Computed values

DFT (PBEsol) predicts that Cd4Hg2SeTe5 (#156) has a cell volume V of 399.8 Å³, a number of formula units Z of 1 and a volume per atom of 33.32 Å³.
GFN1-xTB (tight binding) gives AlGaAs2 (#26) a cell volume V of 182.3 Å³, a number of formula units Z of 2 and a volume per atom of 22.79 Å³.
r2SCAN meta-GGA predicts that LuRb3Ge3O9 (#33) has a cell volume V (Z = 4) of 1181 Å³ and a volume per atom of 18.45 Å³.
rVV10 gives PdTeSe (#164) a cell volume V of 282.2 Å³ and a number of atoms in the cell of 12.
r2SCAN meta-GGA predicts that Ru3Zr3SiAs2 (#189) has a cell volume V of 145.5 Å³ and a number of formula units Z of 1.
PBEsol+U predicts that Ni2CeMgP2 (#164) has a cell volume V of 90.47 Å³ and a number of atoms in the cell of 6.
HSE06 hybrid DFT gives Tl2PtCl5Br (I4mm) a cell volume V of 515.1 Å³ and a number of atoms in the cell of 18.
r²SCAN+SOC gives Al3Ti4 (#191) a cell volume V (7 atoms) of 113.2 Å³.
MS2 predicts that WV (#221) has a cell volume V (2 atoms) of 28.60 Å³ and a volume per atom of 14.30 Å³.
PET-OMAD-S (machine-learned potential) predicts that Sr6N2BiSb (#225) has a cell volume V of 1093 Å³ and a number of atoms in the cell of 40.
rev-vdW-DF2 predicts that Ir2B (#194) has a cell volume V of 71.52 Å³, a number of atoms in the cell of 6 and a volume per atom of 11.92 Å³.
r2SCAN meta-GGA gives NiCrCaAs2 (#119) a cell volume V (Z = 2) of 182.4 Å³.
r²SCAN+rVV10 gives AlMg2TlTe4 (#121) a cell volume V (16 atoms) of 519.5 Å³.
PET-OMat-S (machine-learned potential) predicts that Na2F (#164) has a cell volume V (Z = 1) of 61.06 Å³.
r2SCAN meta-GGA predicts that ZrNb2Mg2 (#139) has a cell volume V (10 atoms) of 201.6 Å³.
DFT (PBE) gives Al2Ga2InSb2As3 (#8) a cell volume V (20 atoms) of 543.5 Å³ and a volume per atom of 27.18 Å³.
r2SCAN meta-GGA predicts that NbZrBaSe5 (#2) has a cell volume V (64 atoms) of 1733 Å³.
Stillinger-Weber (force field) gives HgCd5S6 (#156) a cell volume V of 298.6 Å³ and a number of formula units Z of 1.
r2SCAN meta-GGA gives In3CuSm2 (#156) a cell volume V (Z = 1) of 147.8 Å³.
r2SCAN meta-GGA gives HfLuN (#129) a cell volume V (Z = 2) of 99.12 Å³ and a volume per atom of 16.52 Å³.
r2SCAN meta-GGA gives Ga2In3P5 (#119) a cell volume V (20 atoms) of 468.7 Å³.
HSE06 hybrid DFT gives AgAuSe (Fmmm) a cell volume V of 988.6 Å³ and a number of atoms in the cell of 24.
r2SCAN meta-GGA gives RhPrSi (#129) (remark: doubtful) a cell volume V of 123.4 Å³ and a number of atoms in the cell of 6.
DFT (PBEsol) predicts that Ta2NS (Amm2) has a cell volume V (24 atoms) of 330.2 Å³.